DFT results

Sr2MnGaSe5 in #36 by r²SCAN+rVV10 → average volume per atom 25.0 Å^3/atom
Ba2VS4 in #11 by r²SCAN+rVV10 → calculated a_V (lowest direct gap) 2.19 eV, volume dependence of the magnetic moment, ∂ln m/∂ln V -0.05, bulk modulus under hydrostatic loading 29.0 GPa
YNiCuZn in #160, -1% uniaxial strain along [11-20] by SOGGA11 → electronic density of states near the Fermi level (within about 0.2 eV) 0.612 states/eV per atom, mean magnitude of the group velocity on the Fermi surface 4.965 10⁵ m/s, strain energy E_s 0.633 meV per atom, σ_uniaxial (tensile > 0) -0.955 GPa
BaCeO2I in Cmcm by r²SCAN+U → average volume per atom 26.4 Å^3/atom